{"compound": "CsBi2F7", "space_group": "Cmmm, orthorhombic", "system": "+1.5% [001] uniaxial strain, lateral dimensions fixed", "method": "PET-MAD-S 1.6 (machine-learned potential)", "lowest q = 0 optical phonon frequency ν_opt (minus sign if imaginary) [cm-1]": -45.94}
{"compound": "Pd2Cu", "space_group": "I4/mmm", "system": "on the lattice of Au2Cu", "method": "MACE-MPA-0 (machine-learned potential)", "lowest q = 0 optical phonon frequency ν_opt (minus sign if imaginary) [cm-1]": 88.29}
{"compound": "Si3Ge", "space_group": "C2/m", "method": "HSE06", "lowest q = 0 optical phonon frequency ν_opt (minus sign if imaginary) [cm-1]": 91.62}
{"compound": "Ta2W4Mo", "space_group": "R-3m", "method": "r2SCAN", "lowest q = 0 optical phonon frequency ν_opt (minus sign if imaginary) [cm-1]": 134.2}
{"compound": "BaPb2Br5Cl", "space_group": "Cm, monoclinic", "method": "PBEsol", "lowest q = 0 optical phonon frequency ν_opt (minus sign if imaginary) [cm-1]": 29.97, "mean electronic dielectric constant ε∞": 4.293, "isotropically averaged refractive index n(λ → ∞)": 2.072}
{"compound": "ZrSn2Se6", "space_group": "R-3, rhombohedral", "method": "LDA", "lowest q = 0 optical phonon frequency ν_opt (minus sign if imaginary) [cm-1]": 16.43}
{"compound": "Rh5Ni", "space_group": "P4/mmm, tetragonal", "system": "+2% [001] uniaxial strain, lateral dimensions fixed", "method": "PBEsol", "lowest q = 0 optical phonon frequency ν_opt (minus sign if imaginary) [cm-1]": 93.84}
{"compound": "YbPt2Si2", "space_group": "I4/mmm, tetragonal", "method": "PBEsol", "lowest q = 0 optical phonon frequency ν_opt (minus sign if imaginary) [cm-1]": 77.92}
{"compound": "ordered Hf0.5Ti0.5Zn", "space_group": "P4mm, tetragonal", "system": "using the HfTiAg2 cell parameters", "method": "PBEsol", "remark": "doubtful: differences from other cells or methods may come from unequal k-meshes, smearings or other settings", "lowest q = 0 optical phonon frequency ν_opt (minus sign if imaginary) [cm-1]": 110.5}
{"compound": "Ca6Se3O2", "space_group": "C2/m, monoclinic", "system": "+1% (001) biaxial strain", "method": "vdW-DF2", "lowest q = 0 optical phonon frequency ν_opt (minus sign if imaginary) [cm-1]": -37.89}
{"compound": "NbBrCl", "space_group": "P3m1, trigonal", "method": "LDA", "remark": "doubtful: the cells may be in different spin or electronic states, so their differences needn't come from the stated change", "lowest q = 0 optical phonon frequency ν_opt (minus sign if imaginary) [cm-1]": 164.3}
{"compound": "NaAgF2", "space_group": "P21/m, monoclinic", "method": "PBEsol", "lowest q = 0 optical phonon frequency ν_opt (minus sign if imaginary) [cm-1]": 56.32}
{"compound": "beta-molybdenum digermanide", "system": "+1.6% [001] uniaxial strain, lateral dimensions fixed", "method": "SevenNet-0 (machine-learned potential)", "lowest q = 0 optical phonon frequency ν_opt (minus sign if imaginary) [cm-1]": 18.16}
{"compound": "MgAg2SiSe4", "space_group": "I-42m, tetragonal", "system": "uniaxial strain ∥ [001]: -3%", "method": "r2SCAN", "lowest q = 0 optical phonon frequency ν_opt (minus sign if imaginary) [cm-1]": 37.00}
{"compound": "Al7N3Sb4", "space_group": "R3, rhombohedral", "method": "r2SCAN", "lowest q = 0 optical phonon frequency ν_opt (minus sign if imaginary) [cm-1]": 82.63}
{"compound": "FrK3Cl4", "space_group": "Cmmm, orthorhombic", "method": "PBEsol", "lowest q = 0 optical phonon frequency ν_opt (minus sign if imaginary) [cm-1]": 40.66, "mean electronic dielectric constant ε∞": 2.465, "isotropically averaged refractive index n(λ → ∞)": 1.570}